According to r2SCAN+rVV10, TlIn2Br2Cl (I4/mmm) has a formation enthalpy of -0.8 eV atom⁻¹.
According to LDA, MgTiCuZn (F-43m) (at 10 GPa) has a mean atomic volume of 13 Å3/atom.
According to HSE06 + SOC, Ge/Si1−xGex (x = 0.15625), coherently strained to (110)-oriented Si has a CBM of Si0.84375Ge0.15625 relative to Ge of -0.102 eV, a VBM of Ge relative to Si0.84375Ge0.15625 of 0.923 eV, a calculated band gap Eg of Ge of 0.173 eV and a calculated band gap Eg of Si0.84375Ge0.15625 of 0.993 eV.
According to r2SCAN with HSE06 band edges, a F dopant on an O site in tetragonal strontium hafnium oxide (site 8h at 0.2 0.7 0) (remark: further charges may be stable; The perfect crystal gains by a distortion that a defect or a carrier set off in another calculation, so it is probably unstable at 0 K, and these numbers are for the undistorted form) has a trap level Et − Ev (+1/−1) of 5.70 eV and a trap depth Ec − Et (+1/−1) of 0.03 eV.
According to r2SCAN+rVV10, 2H-stannic sulfide (P-3m1) (-0.8% uniaxial strain along [11-20]) has a strain-induced change in total energy of 0.609 meV atom⁻¹ and a uniaxial stress (+ tensile, − compressive) of -1.022 GPa.
According to r2SCAN+rVV10, Y4GeBi2Se (P2/m) has a lightness (L*) of 66, a color coordinate a* of 3, a b* value of 1 and a CIELAB chroma C* of 3.
According to r²SCAN, CrPt2Ag (P4/mmm) has a density of states within about 0.4 eV of the Fermi energy of 0.548 states/eV per atom, a Hill shear modulus of 74.38 GPa, a polycrystalline Young's modulus (Hill) of 195.7 GPa, a largest single-site spin moment (m_max) of 2.954 μB, a Poisson's ratio (Voigt–Reuss–Hill average) of 0.316 and a polycrystalline longitudinal sound velocity of 4.288 km/s.
At the r2SCAN+U level, Ba3Fe2WO9 (P-3m1) shows a magnetization M of 0.0 μ_B/atom.
According to r²SCAN, Rb5OsO6 (C2/m) has a magnetization M of 0.1 μ_B/atom.
According to r²SCAN, Cu2GaBSe4 (I-4) (at 600 K) has a size of cubic forces relative to harmonic forces in per cent for classical thermal motion of 26, a Γ_4ph as a percentage of Γ_total for heat-carrying phonons of 16 and a Wigner coherence term as a percentage of total κL of 8.
According to r²SCAN, Ag2Zn4Ga (C2/m) has an Ag–Ga nearest-neighbor distance of 2.61 Å and a distance between nearest zinc atoms of 2.63 Å.
At the r²SCAN level, Y2ZnS (Cmcm) shows an imaginary part of the interband dielectric function at 0.5 eV of 44, an imaginary part of the interband dielectric function at 0.75 eV of 50, an imaginary part of the interband dielectric function at 1 eV of 32, an imaginary part of the interband dielectric function at 1.25 eV of 22, an imaginary part of the interband dielectric function at 1.5 eV of 19 and an imaginary part of the interband dielectric function at 2 eV of 8.0.